First-principles data

## Tb₄PdGa₁₂ in Im-3m
r²SCAN results
mean Bader basin volume (Tb): 17.1 Å³
mean Bader basin volume (Pd): 20.7 Å³
mean Bader basin volume (Ga): 18.9 Å³

## Ca₂Zn₂In in C2/m
r²SCAN results
resistivity times mean free path along worst axis: 27.0 ×10⁻¹⁶ Ω m²

## NaNbS6 in Cc, (100) surface
r2SCAN+rVV10 results
surface energy: 0.31 J/m²

## cubic strontium germanate, Ga-on-Ge substitution (GaGe)
the study of a defect (r2SCAN, against HSE06's band edges, with one trapped carrier's self-interaction removed) results
defect's formation energy in mid-gap, under the growth that favours it: 1.12 eV

## Zr₃RhAu₂Zn₃ in P-62m
r²SCAN results
interband ε2 (0.5 eV): 99
interband ε2 (0.75 eV): 45
interband ε2 (1 eV): 28
interband ε2 (1.25 eV): 17
interband ε2 (1.5 eV): 18
interband ε2 (2 eV): 22

## Cd2Y in Fd-3m
r²SCAN results
resistivity at 300 K: 41.2 μΩ cm

## V₃C in Pnma
r²SCAN results
formation energy: -0.41 eV per atom

## NaCa₂SbBr₈ in P2/m
r2SCAN+rVV10 results
formation energy: -1.64 eV per atom